Simulation summary

[r²SCAN] In₂AuLa₃ (P4/mmm, tetragonal): E above hull = 40 meV per atom, cohesive energy per atom = 4.04 eV atom⁻¹, N(E_F) = 0.77 per eV per atom, Sommerfeld parameter γ from the bare DOS at E_F = 10.92 mJ/(mol K²), crystal density = 7.91 g cm⁻³, spin-orbit-corrected formation energy per atom = -0.708 eV atom⁻¹
[r²SCAN] RhMoTi₃ (Cmcm, orthorhombic): E above hull = 6 meV per atom, cohesive energy per atom = 5.47 eV atom⁻¹, N(E_F) = 0.72 per eV per atom, Sommerfeld parameter γ from the bare DOS at E_F = 8.50 mJ/(mol K²), crystal density = 7.34 g cm⁻³
[r2SCAN+U] Fe₄Ac₃BaO₁₂ (Amm2, orthorhombic): E above hull = 5 meV per atom, N(E_F) = 0.10 per eV per atom, Sommerfeld parameter γ from the bare DOS at E_F = 4.8 mJ/(mol K²), crystal density = 8.14 g cm⁻³, spin-orbit-corrected formation energy per atom = -2.680 eV atom⁻¹
[r²SCAN] InRh₄Hf₃ (R-3m, rhombohedral): E above hull = 25 meV per atom, cohesive energy per atom = 6.29 eV atom⁻¹, N(E_F) = 0.62 per eV per atom, Sommerfeld parameter γ from the bare DOS at E_F = 11.60 mJ/(mol K²), crystal density = 12.87 g cm⁻³, spin-orbit-corrected formation energy per atom = -0.889 eV atom⁻¹